At the PBE+U level, NaCoHf2F11 (space group C2/m, no. 12) (remark: another spin order may be lower) shows a magnetic moment of 3.0 μB per formula unit.
At the r²SCAN+rVV10 level, RbAgHgS2 (space group Cmme, no. 67) shows a magnetic moment of 0.00 μB per formula unit.
At the LDA level, MnFeCoNi (space group Pmm2, no. 25) (remark: doubtful: the run may have ended in a false, metastable or unconverged electronic or spin state) shows a magnetic moment of 0.00 μB per formula unit.
According to MS-PBEl, Ni5Si (space group Pmmn, no. 59) (remark: another spin order may be lower) has a magnetic moment of 1.82 μB per formula unit.